compound  case  theory  maximum distance from Sb to its first-shell neighbors [Å]  (001) out-of-plane strain [%]
stibnite Sb2S3  +4.5% equibiaxial strain in (001)  r2SCAN+D3(BJ)  2.884  -3.279